In the lab, VPt3 (phase not stated) shows an ordered moment of 1 μB (for V, 1.7 K, atomically ordered). We ran r2SCAN on D022 VPt3 (space group I4/mmm) and found that its D(E) averaged from about 0.2 eV below to about 0.2 eV above E_F is 0.757 states/eV per atom, its avg. Fermi velocity v_F is 4.003 10⁵ m/s, its spin polarisation near the Fermi level is 42.67 %, its maximum site-projected spin moment is 1.326 μ_B and its m_L (most magnetic element) is 0.050 μ_B.
When the (110) B2 CoTi surface (space group Pm-3m) (top layer CoTi, then CoTi) is calculated with r2SCAN, the scalar surface stress ½ Tr f (positive if tensile) is 3.0 N/m.